Simulation summary

r²SCAN run on Zr3Ni2AuZn3 (P-62m) finished: resistivity × MFP, worst axis = 28.2 ×10⁻¹⁶ Ω m²
r²SCAN run on Li3YbSb2 (P-3m1) finished: resistivity × MFP, worst axis = 38.9 ×10⁻¹⁶ Ω m²
r2SCAN+rVV10 run on trigonal Co2PtTe6 (P-31m, no. 162) finished: resistivity × MFP, worst axis = 29.4 ×10⁻¹⁶ Ω m²
r²SCAN run on tetragonal Sr2Pt4AgSn3 (P-4m2, no. 115) finished: resistivity × MFP, worst axis = 26.0 ×10⁻¹⁶ Ω m²
r2SCAN+rVV10 run on monoclinic Tl2AlCr2Te6 (C2/m, no. 12) finished: resistivity × MFP, worst axis = 59.0 ×10⁻¹⁶ Ω m², degree of transport spin polarisation = 21 %
r²SCAN run on tetragonal TiV2Mo5 (I4/mmm, no. 139) finished: resistivity × MFP, worst axis = 6.52 ×10⁻¹⁶ Ω m²
r²SCAN run on orthorhombic NbV5W6 (Immm, no. 71) finished: resistivity × MFP, worst axis = 7.69 ×10⁻¹⁶ Ω m²
r²SCAN run on tetragonal Hf2BiSb (P4mm, no. 99) finished: resistivity × MFP, worst axis = 18.3 ×10⁻¹⁶ Ω m²
r²SCAN run on hexagonal YIr6Ge3Si (P-6m2, no. 187) finished: resistivity × MFP, worst axis = 28.7 ×10⁻¹⁶ Ω m²
r²SCAN run on monoclinic LiZn3F8 (Cm, no. 8) finished: resistivity × MFP, worst axis = 683 ×10⁻¹⁶ Ω m², degree of transport spin polarisation = -96 %
r²SCAN run on tetragonal Sr2Pd4InSn3 (P-4m2, no. 115) finished: resistivity × MFP, worst axis = 26.0 ×10⁻¹⁶ Ω m²
r²SCAN run on orthorhombic TaRu3 (Imm2, no. 44) finished: resistivity × MFP, worst axis = 16.6 ×10⁻¹⁶ Ω m²
r²SCAN run on orthorhombic Ti3IrCu2 (Cmmm, no. 65) finished: resistivity × MFP, worst axis = 48.6 ×10⁻¹⁶ Ω m²
r²SCAN run on rhombohedral SrAu6Ga (R-3m, no. 166) finished: resistivity × MFP, worst axis = 91.1 ×10⁻¹⁶ Ω m²
r²SCAN run on orthorhombic EuHg5 (Cmmm, no. 65) finished: resistivity × MFP, worst axis = 19.5 ×10⁻¹⁶ Ω m²
r²SCAN run on Hf3Cu4Ga4 (Immm) finished: resistivity × MFP, worst axis = 24.3 ×10⁻¹⁶ Ω m²
r²SCAN run on orthorhombic Zn5Al (Cmmm, no. 65) finished: resistivity × MFP, worst axis = 6.89 ×10⁻¹⁶ Ω m²
r²SCAN run on orthorhombic TaW2MoB4 (Pmm2, no. 25) finished: resistivity × MFP, worst axis = 11.9 ×10⁻¹⁶ Ω m²
r²SCAN run on monoclinic Y4PtPS2 (P2/m, no. 10) finished: resistivity × MFP, worst axis = 33.0 ×10⁻¹⁶ Ω m²
r²SCAN run on orthorhombic YMn2AlC (Cmcm, no. 63) finished: resistivity × MFP, worst axis = 73.7 ×10⁻¹⁶ Ω m²
r²SCAN run on tetragonal Zn2Ga2Sn (I4/mmm, no. 139) finished: resistivity × MFP, worst axis = 11.7 ×10⁻¹⁶ Ω m²
r²SCAN run on orthorhombic Y3ScAu2 (Pmc2_1, no. 26) finished: resistivity × MFP, worst axis = 31.7 ×10⁻¹⁶ Ω m²
r²SCAN run on Pt3Ag2 (I4/mmm) finished: resistivity × MFP, worst axis = 17.4 ×10⁻¹⁶ Ω m²
r²SCAN run on tetragonal Nb14MoIn (P4/mmm, no. 123) finished: resistivity × MFP, worst axis = 8.85 ×10⁻¹⁶ Ω m²